Computed values

PET-OMAD-S (machine-learned potential) predicts that monoclinic CdZn5STe5 in Cm, No. 8 has a bulk modulus of 50 GPa.

SCAN predicts that GaSe2 in P1 (+1.6% uniaxial strain along [100]) has a calculated band gap of 0.91 eV.

r2SCAN gives monoclinic Ba3Pd4Al2 in C2/m, No. 12 a states at the Fermi level per eV per atom of its element (Ba 5d) of 0.59, a states at the Fermi level per eV per atom of its element (Pd 4d) of 0.16 and a states at the Fermi level per eV per atom of its element (Al 3p) of 0.64.

r2SCAN predicts that hexagonal ScCuZn in P-62m, No. 189 has a field gradient Vzz (Sc) of -0.97 ×10²¹ V/m², a field gradient's asymmetry (Sc) of 0.66, a quadrupole coupling size (Sc) of 5.18 MHz, a highest NQR line (Sc) of 1.06 MHz, a field gradient Vzz (Zn) of 1.04 ×10²¹ V/m² and a field gradient's asymmetry (Zn) of 0.60.

r2SCAN shifted to the HSE06 gap gives rhombohedral PbTiF6 in R-3m, No. 166 a refractive index at long wavelengths of 1.75, an electronic permittivity of 3.06, a refractive index at 589 nm of 1.77, a birefringence at long wavelengths of 0.036, a birefringence at 589 nm of 0.038 and a Abbe number of 41.

HSE06 gives monoclinic MoCu2 in C2/c, No. 15 a calculated band gap of 0.00 eV.

r2SCAN predicts that trigonal Ca2Au6Ge in P-3m1, No. 164 has a unscreened plasma energy of free electrons of 5.10 eV, a least unscreened plasma energy over polarisations of 4.05 eV, a lowest plasmon of 10.75 eV, a plasmonic quality −ε1/ε2 at 633 nm of 0.68, a sunlight absorbed by an opaque piece of 31 % and a daylight through a 10 nm film of 26 %.

r2SCAN+rVV10 predicts that rhombohedral GdH2Cl in R-3m, No. 166 has a bulk modulus of 40 GPa.

HSE06 predicts that rhombohedral BaCa6V4O17 in R-3m, No. 166 has a calculated least direct gap of 4.08 eV and a calculated band gap with spin-orbit coupling of 4.07 eV.

r2SCAN predicts that tetragonal Ba2Pd4Sn3Sb in P-4m2, No. 115 has a states at the Fermi level of 0.53 per eV per atom.

r2SCAN gives monoclinic MgBe2S3 in Cc, No. 9 an electron Frohlich coupling of 0.772, an electron polaron binding of 52 meV, an electron polaron mass of 0.46 m_e, a hole Frohlich coupling of 1.27, a hole polaron binding of 86 meV and a mean longitudinal polar phonon of 67 meV.

HSE12s gives a (100) slab of orthorhombic Ag2SiS3 in Cmc21, No. 36 (11.4 Å thick film) a calculated smallest direct gap of 3.096 eV.

r2SCAN predicts that monoclinic PtInGa4 in P21/m, No. 11 has a mean Bader charge (Pt) of -1.37 e, a mean Bader charge (In) of 0.51 e and a mean Bader charge (Ga) of 0.22 e.

r2SCAN gives tetragonal RuAl8 in I4/mmm, No. 139 (remark: elastically unstable) a density of 3.84 g/cm³.

r2SCAN predicts that orthorhombic AgRhSnS4 in Imma, No. 74 (calculated at 600 K) has a median free path (heat carriers) of 31 nm, a median speed (heat carriers) of 2.3 km/s and a median lifetime (heat carriers) of 11 ps.

r2SCAN predicts that the (11-1) surface of CoPtP4 in P21/c (no spin) has a work function of 5.05 eV.